First-principles data

Within DFT (r2SCAN), Tl2Hg(SeO3)2 (R-3m) is found to have a Tl 6s orbital occupancy per atom of 1.8, a Tl 6s-band center vs. VBM (occupied states) of -2.96 eV, a Tl 6p orbital occupancy per atom of 0.6, a Tl 6p-band center vs. VBM (occupied states) of -3.31 eV, a Hg 5d orbital occupancy per atom of 9.9 and a Hg 5d-band center vs. VBM (occupied states) of -4.96 eV. monoclinic intermetallic Ba2CaMg2 (P21/m) was studied in DFT (r2SCAN), where its calculated band gap equals 0.00 eV. Within DFT (r2SCAN), monoclinic intermetallic Fe2Rh4Ir3 (C2/m) is found to have an elastic modulus c44 of 187 GPa, an elastic modulus c55 of 135 GPa, an elastic modulus c66 of 191 GPa, an elastic modulus c15 of 29.0 GPa, an elastic modulus c25 of 4.5 GPa and an elastic modulus c35 of -44.6 GPa. Within hybrid DFT (HSE06), a substitutional Zn impurity at the Cd site (Zn_Cd) in monoclinic Ag2CdO4 (silver cadmium oxide) (C2/c) (1/4 substitution) is found to have an a-axis length of 5.832 Å, a lattice parameter c of 10.08 Å, an average distance from the dopant site to its 8 nearest neighbors of 2.396 Å and a volumetric strain based on volume per atom of -1.541 %. orthorhombic Ti2Pt8Si (titanium platinum silicide) (Immm) was studied in DFT (r2SCAN), where its calculated Eg (with SOC) equals 0.00 eV. Within DFT (r2SCAN), tetragonal intermetallic VIr2Pt (P4/mmm) is found to have an interband part of Im ε(ω) at a photon energy of 3 eV of 29 and an interband part of Im ε(ω) at a photon energy of 5 eV of 8.0. Within DFT (r2SCAN), tetragonal intermetallic Ti8Cu3Zn (P4/mmm) is found to have an interband part of Im ε(ω) at a photon energy of 3 eV of 11 and an interband part of Im ε(ω) at a photon energy of 5 eV of 6.4. In the lab, Mn3Si (Heusler type, Fm-3m) shows an ordered moment of 2 μB (for Mn, Mn I site, approximate). hexagonal trimanganese silicide (P63/mmc) (ferromagnetic alignment) was studied in DFT-LDA, where its electronic density of states near the Fermi level (within about 0.2 eV) equals 1.658 states/eV per atom, its spin polarisation in the vicinity of the Fermi level equals 24.94 % and its largest single-site spin moment (m_max) equals 0.641 μ_B. tetragonal Cu2NdO2PrS2 (P4mm) was studied in r2SCAN shifted to the HSE06 gap, where its n∞ equals 2.48, its clamped-ion dielectric permittivity ε(∞) equals 6.16, its refractive index at 589 nm equals 2.62, its long-wavelength birefringence equals 0.119, its optical birefringence at 589 nm equals 0.156 and its Abbe no. equals 13. the Si–a-Hf2Y2O7 interface was studied in dielectric-dependent PBE0 (remark: a learned potential made the glass; this method failed its lab check), where its calculated dielectric film band gap (Eg) equals 6.184 eV. rhombohedral AgAuCl6SnSr (R3) was studied in r2SCAN+D3(BJ), where its mean electronic dielectric constant ε∞ equals 3.744 and its direction-averaged n(0) equals 1.935. Ca2Ag2Al3 (C2/m) was studied in DFT (r2SCAN), where its electric field gradient Vzz at Ca equals -1.39 ×10²¹ V/m², its electric field gradient asymmetry η at the calcium nucleus equals 0.69, its magnitude of the Ca quadrupole coupling constant equals 1.37 MHz, its frequency of the uppermost Ca NQR line equals 0.279 MHz, its electric field gradient Vzz at Ag equals 5.81 ×10²¹ V/m² and its electric field gradient asymmetry η at the silver nucleus equals 0.71. The Mössbauer signal from 99Ru nuclei in trigonal intermetallic TiRu3Be8 (P3m1) was studied in DFT (r2SCAN), where its site-averaged isomer shift δIS (rel. to Ru metal) equals -0.16 mm/s. The (001) surface of double perovskite Ca2CrO6Ta (terminated by Ca2O2 over 2 O, from the bulk band edges) was studied in hybrid DFT (HSE06), where its VBM depth below vacuum equals 4.61 eV. YAP (yttrium orthoaluminate) (uniaxial strain ∥ [100]: +2.4%, transverse dimensions constant) was studied in DFT (PBEsol), where its E(ε) − E(0) equals 5.399 meV per atom and its tension-positive uniaxial stress equals 7.014 GPa. Within hybrid DFT (HSE06), the N–Si complex (N_O–Si_Ge) in α-quartz germanium dioxide (remark: shallow levels aren't counted) is found to have a lowest stable charge state q_min of -1 e.